crystal & space group & method & result \\
\hline
Br1 I2 In1 & Cm, monoclinic & PET-OMAD-S+D3(BJ) (machine-learned potential) & cell volume V (8 atoms) 290.5 Å³ \\
CaNb2O6 & P-3 & r²SCAN & volume of the unit cell 119.7 Å³; number of formula units Z 1 \\
PbGeS2 & Pmn21 & r2SCAN+rVV10 & volume of the unit cell 187.9 Å³; number of formula units Z 2; volume per atom 23.49 Å³ \\
Cu3S2 & R32 & DFT-LDA & cell volume V (hexagonal axes) 211.7 Å³; number of formula units Z 3 \\
B2 cobalt aluminide & Pm-3m, cubic & r2SCAN+rVV10 & unit cell volume 22.60 Å³; number of atoms in the cell 2 \\
Au6 Ca3 Cu1 Ge4 & Imm2, orthorhombic & r²SCAN & cell volume V (Z = 2) 545.7 Å³ \\
MgSc2Ir & P4/mmm & PET-OMat-S (machine-learned potential) & unit cell volume (Z = 1) 81.68 Å³ \\
Co1 Ga3 Ti4 & P4/mmm, tetragonal & PET-OMat-S (machine-learned potential) & cell volume V (8 atoms) 121.0 Å³ \\